First-principles data

SevenNet-l3i5 (machine-learned potential) predicts that GeSi₂O₆ (C2) has a conventional cell volume of 245.7 Å³ and a number of atoms in the cell of 18.
r2SCAN gives NbFeNiIn (Imm2) a conventional cell volume (Z = 2) of 118.3 Å³.